{"compound": "Rb2AgBrF8", "space_group": "Immm", "method": "r²SCAN", "rms displacement at 298 K (Br, a) [Å]": 0.130, "rms displacement at 298 K (Br, b) [Å]": 0.130, "rms displacement at 298 K (Br, c) [Å]": 0.112, "rms displacement at 298 K (F, a) [Å]": 0.188, "rms displacement at 298 K (F, b) [Å]": 0.182, "rms displacement at 298 K (F, c) [Å]": 0.152}
{"compound": "PuF₅", "space_group": "#87", "method": "r2SCAN+rVV10", "rms displacement at 298 K (Pu, c) [Å]": 0.082, "rms displacement at 298 K (Pu, perpendicular to c) [Å]": 0.134, "rms displacement at 298 K (F, c) [Å]": 0.153, "rms displacement at 298 K (F, perpendicular to c) [Å]": 0.164}
{"compound": "Na₂MgGeO₄", "space_group": "#7", "method": "r²SCAN", "rms displacement at 298 K (Na, a) [Å]": 0.124, "rms displacement at 298 K (Na, b) [Å]": 0.116, "rms displacement at 298 K (Na, c) [Å]": 0.112, "rms displacement at 298 K (Mg, a) [Å]": 0.090, "rms displacement at 298 K (Mg, b) [Å]": 0.085, "rms displacement at 298 K (Mg, c) [Å]": 0.086}
{"compound": "KCdCl₃", "space_group": "#62", "method": "r2SCAN+rVV10", "rms displacement at 298 K (Cl, a) [Å]": 0.143, "rms displacement at 298 K (Cl, b) [Å]": 0.134, "rms displacement at 298 K (Cl, c) [Å]": 0.138}
{"compound": "CuNi₃O₄", "space_group": "#65", "method": "r2SCAN+U", "rms displacement at 298 K (O, a) [Å]": 0.069, "rms displacement at 298 K (O, b) [Å]": 0.079, "rms displacement at 298 K (O, c) [Å]": 0.069}
{"compound": "natrolite (Na₂Al₂Si₃O₁₀·2H₂O)", "method": "r²SCAN", "rms displacement at 298 K (H, a) [Å]": 0.201, "rms displacement at 298 K (H, b) [Å]": 0.200, "rms displacement at 298 K (H, c) [Å]": 0.202, "rms displacement at 298 K (Si, a) [Å]": 0.076, "rms displacement at 298 K (Si, b) [Å]": 0.080, "rms displacement at 298 K (Si, c) [Å]": 0.076}
{"compound": "KAmSe₄", "space_group": "#125", "method": "r2SCAN+rVV10", "rms displacement at 298 K (K, c) [Å]": 0.116, "rms displacement at 298 K (K, perpendicular to c) [Å]": 0.152, "rms displacement at 298 K (Am, c) [Å]": 0.103, "rms displacement at 298 K (Am, perpendicular to c) [Å]": 0.094, "rms displacement at 298 K (Se, c) [Å]": 0.112, "rms displacement at 298 K (Se, perpendicular to c) [Å]": 0.105}